Simulation summary

* Ca2AuSn (Fm-3m): r2SCAN meta-GGA convex hull distance ΔE$_{hull}$ 50 meV per atom, cohesive energy per atom 3.47 eV atom⁻¹, DOS(E$_{F}$) 0.47 per eV per atom, γ$_{bare}$ 4.40 mJ/(mol K²), ρ 6.36 g/cm^3, E$_{form}$ (SOC) -0.749 eV atom⁻¹
* Sr2CaAu4Sn3 (P-4m2): r2SCAN meta-GGA convex hull distance ΔE$_{hull}$ 78 meV per atom, cohesive energy per atom 3.59 eV atom⁻¹, DOS(E$_{F}$) 0.45 per eV per atom, γ$_{bare}$ 10.5 mJ/(mol K²), ρ 8.68 g/cm^3, E$_{form}$ (SOC) -0.682 eV atom⁻¹
* GdPdHg (P$\bar{6}$2m, hexagonal): r2SCAN meta-GGA convex hull distance ΔE$_{hull}$ 0.0 meV per atom, cohesive energy per atom 3.59 eV atom⁻¹, DOS(E$_{F}$) 0.63 per eV per atom, γ$_{bare}$ 4.44 mJ/(mol K²), ρ 11.77 g/cm^3, E$_{form}$ (SOC) -0.770 eV atom⁻¹
* Ag2GaAlO4 (I-4): r2SCAN meta-GGA lattice vibrational entropy at 50 K 33.6 J/(mol K), lattice vibrational entropy at 100 K 78.4 J/(mol K), lattice vibrational entropy at 200 K 151.2 J/(mol K), lattice vibrational entropy at 298 K 208.0 J/(mol K), lattice vibrational entropy at 600 K 328.0 J/(mol K), lattice vibrational entropy at 1000 K 424.8 J/(mol K)
* Tb2Pd2Sn (P4/mbm): r2SCAN meta-GGA (remark: 4f levels left out) convex hull distance ΔE$_{hull}$ 0.0 meV per atom, DOS(E$_{F}$) 0.50 per eV per atom, γ$_{bare}$ 5.95 mJ/(mol K²), ρ 9.84 g/cm^3, E$_{form}$ (SOC) -0.986 eV atom⁻¹
* YCo4 (I4/mmm): r2SCAN meta-GGA convex hull distance ΔE$_{hull}$ 57 meV per atom, cohesive energy per atom 4.66 eV atom⁻¹, DOS(E$_{F}$) 0.66 per eV per atom, γ$_{bare}$ 7.80 mJ/(mol K²), ρ 7.28 g/cm^3
* MnPt$_{6}$Cu (P4/mmm, tetragonal): r2SCAN meta-GGA convex hull distance ΔE$_{hull}$ 1 meV per atom, cohesive energy per atom 5.48 eV atom⁻¹, DOS(E$_{F}$) 0.81 per eV per atom, γ$_{bare}$ 15.20 mJ/(mol K²), ρ 18.22 g/cm^3, E$_{form}$ (SOC) -0.307 eV atom⁻¹
* Mg2ScNi9 (R-3m), -1% biaxial strain in the (0001) plane: PBEsol+DMFT electronic specific heat coefficient C$_{el}$/T 60.44 mJ/(mol K²)
* EuHBr (P4/nmm): r2SCAN meta-GGA lattice vibrational entropy at 50 K 16.5 J/(mol K), lattice vibrational entropy at 100 K 42.0 J/(mol K), lattice vibrational entropy at 200 K 74.1 J/(mol K), lattice vibrational entropy at 298 K 95.1 J/(mol K), lattice vibrational entropy at 600 K 138.6 J/(mol K), lattice vibrational entropy at 1000 K 174.0 J/(mol K)
* Ba$_{5}$Rh$_{2}$Au$_{2}$ (Cmce, orthorhombic): r2SCAN meta-GGA convex hull distance ΔE$_{hull}$ 36 meV per atom, cohesive energy per atom 3.54 eV atom⁻¹, DOS(E$_{F}$) 0.70 per eV per atom, γ$_{bare}$ 14.76 mJ/(mol K²), ρ 7.23 g/cm^3, E$_{form}$ (SOC) -0.432 eV atom⁻¹
* Ti$_{4}$GaC$_{2}$P (P$\bar{6}$m2, hexagonal): r2SCAN meta-GGA convex hull distance ΔE$_{hull}$ 47 meV per atom, cohesive energy per atom 6.00 eV atom⁻¹, DOS(E$_{F}$) 0.50 per eV per atom, γ$_{bare}$ 9.44 mJ/(mol K²), ρ 5.00 g/cm^3
* Zn$_{2}$Ti$_{3}$O$_{8}$ (P$\bar{4}$, tetragonal): r2SCAN, harmonic, at constant volume r2SCAN harmonic phonon heat capacity at 298 K 239 J/(mol K)
* Ta3Nb4 (I4/mmm): PBEsol+DMFT electronic specific heat coefficient C$_{el}$/T 26.068 mJ/(mol K²)
* Sc$_{2}$PTe (R$\bar{3}$m, rhombohedral): r2SCAN meta-GGA convex hull distance ΔE$_{hull}$ 36 meV per atom, cohesive energy per atom 5.01 eV atom⁻¹, DOS(E$_{F}$) 0.45 per eV per atom, γ$_{bare}$ 4.20 mJ/(mol K²), ρ 4.71 g/cm^3, E$_{form}$ (SOC) -1.575 eV atom⁻¹
* Ti2Pd3Pt (Cmmm): r2SCAN meta-GGA convex hull distance ΔE$_{hull}$ 86 meV per atom, cohesive energy per atom 5.25 eV atom⁻¹, DOS(E$_{F}$) 0.48 per eV per atom, γ$_{bare}$ 6.84 mJ/(mol K²), ρ 11.18 g/cm^3, E$_{form}$ (SOC) -0.682 eV atom⁻¹
* Ni$_{2}$Cu$_{3}$Au$_{4}$ (C2/m, monoclinic): r2SCAN meta-GGA convex hull distance ΔE$_{hull}$ 75 meV per atom, cohesive energy per atom 3.82 eV atom⁻¹, DOS(E$_{F}$) 0.43 per eV per atom, γ$_{bare}$ 9.18 mJ/(mol K²), ρ 14.49 g/cm^3, E$_{form}$ (SOC) 0.017 eV atom⁻¹
* PtSbAs (P2$_{1}$/c, monoclinic): r2SCAN meta-GGA convex hull distance ΔE$_{hull}$ 42 meV per atom, cohesive energy per atom 4.22 eV atom⁻¹, DOS(E$_{F}$) 0.14 per eV per atom, γ$_{bare}$ 0.96 mJ/(mol K²), ρ 10.23 g/cm^3, E$_{form}$ (SOC) -0.511 eV atom⁻¹
* Mg$_{14}$NiMnO$_{16}$ (P4/mmm, tetragonal): r2SCAN+U lattice vibrational entropy at 50 K 6 J/(mol K), lattice vibrational entropy at 100 K 51 J/(mol K), lattice vibrational entropy at 200 K 250 J/(mol K), lattice vibrational entropy at 298 K 458 J/(mol K), lattice vibrational entropy at 600 K 934 J/(mol K), lattice vibrational entropy at 1000 K 1325 J/(mol K)
* TaVB$_{4}$ (P6/mmm, hexagonal), superlattice, 1/1 stacking: PBEsol+DMFT electronic specific heat coefficient C$_{el}$/T 6.972 mJ/(mol K²)
* CaYNi$_{2}$ (P4/mmm, tetragonal), in the CaYPt$_{2}$ lattice: PBEsol+DMFT electronic specific heat coefficient C$_{el}$/T 6.900 mJ/(mol K²)
* Sc$_{2}$Ni$_{3}$RhSi$_{4}$ (P$\bar{4}$m2, tetragonal): r2SCAN meta-GGA convex hull distance ΔE$_{hull}$ 0.0 meV per atom, cohesive energy per atom 5.49 eV atom⁻¹, DOS(E$_{F}$) 0.40 per eV per atom, γ$_{bare}$ 9.4 mJ/(mol K²), ρ 5.72 g/cm^3
* MnRu$_{3}$ (Pmmn, orthorhombic): r2SCAN meta-GGA convex hull distance ΔE$_{hull}$ 49 meV per atom, cohesive energy per atom 5.54 eV atom⁻¹, DOS(E$_{F}$) 0.78 per eV per atom, γ$_{bare}$ 7.40 mJ/(mol K²), ρ 11.09 g/cm^3
* Pr$_{12}$Ni$_{6}$Tl (Im$\bar{3}$, cubic): PBEsol+DMFT at 600 K with a fixed double counting (remark: 4f levels left out) proportion of states on the magnetic ions at the poorer edge of the DMFT band gap, defined as 0 if the gap is absent or set by a broad band 0.00 %, electronic heat capacity coefficient by DMFT 49.0 mJ/(mol K²)
* VFe$_{4}$Ni$_{15}$ (P4/mmm, tetragonal): r2SCAN meta-GGA convex hull distance ΔE$_{hull}$ 12 meV per atom, cohesive energy per atom 4.79 eV atom⁻¹, DOS(E$_{F}$) 0.60 per eV per atom, γ$_{bare}$ 28.0 mJ/(mol K²), ρ 8.83 g/cm^3
* MgLaCoAl$_{2}$ (P4/mmm, tetragonal): PBEsol+DMFT electronic specific heat coefficient C$_{el}$/T 3.895 mJ/(mol K²)
* HfPt$_{5}$Sb (P4/mmm, tetragonal): r2SCAN meta-GGA convex hull distance ΔE$_{hull}$ 11 meV per atom, cohesive energy per atom 6.12 eV atom⁻¹, DOS(E$_{F}$) 0.43 per eV per atom, γ$_{bare}$ 7.07 mJ/(mol K²), ρ 17.19 g/cm^3, E$_{form}$ (SOC) -0.748 eV atom⁻¹
* MoIr$_{2}$Al (P4/mmm, tetragonal): PBEsol+DMFT electronic specific heat coefficient C$_{el}$/T 2.776 mJ/(mol K²)
* Ta$_{2}$MoN$_{3}$ (R32, rhombohedral), under uniaxial strain of +1% in the [0001] direction: PBEsol+DMFT electronic specific heat coefficient C$_{el}$/T 6.408 mJ/(mol K²)
* Ba3Se2Te (P-3m1): PET-OMAD-S (machine-learned potential) softest optical mode frequency at q = 0 (negative if unstable) 57.09 cm⁻¹, α$_{V}$/3 (300 K) 18.05 10⁻⁶/K, basal-plane linear expansion coefficient α$_{⊥}$ at 300 K 9.263 10⁻⁶/K, c-axis coefficient of thermal expansion (CTE) at 300 K 35.63 10⁻⁶/K, mean Gruneisen parameter ⟨γ⟩ (300 K) 1.747, molar heat capacity at constant pressure and 300 K 151.44 J/(mol K)
* La$_{5}$ScZn$_{6}$ (Immm, orthorhombic): r2SCAN meta-GGA convex hull distance ΔE$_{hull}$ 27 meV per atom, cohesive energy per atom 3.02 eV atom⁻¹, DOS(E$_{F}$) 1.08 per eV per atom, γ$_{bare}$ 30.5 mJ/(mol K²), ρ 6.29 g/cm^3
* Au$_{2}$CuIn (I$\bar{4}$m2, tetragonal): r2SCAN meta-GGA convex hull distance ΔE$_{hull}$ 60 meV per atom, cohesive energy per atom 3.39 eV atom⁻¹, DOS(E$_{F}$) 0.28 per eV per atom, γ$_{bare}$ 2.68 mJ/(mol K²), ρ 14.04 g/cm^3, E$_{form}$ (SOC) -0.117 eV atom⁻¹
* LuY$_{7}$O$_{12}$ (I2$_{1}$2$_{1}$2$_{1}$, orthorhombic): r2SCAN meta-GGA heat capacity C$_{v}$ at 50 K 50 J/(mol K), heat capacity C$_{v}$ at 100 K 158 J/(mol K), heat capacity C$_{v}$ at 200 K 326 J/(mol K), heat capacity C$_{v}$ at 298 K 402 J/(mol K), heat capacity C$_{v}$ at 600 K 472 J/(mol K), heat capacity C$_{v}$ at 1000 K 488 J/(mol K)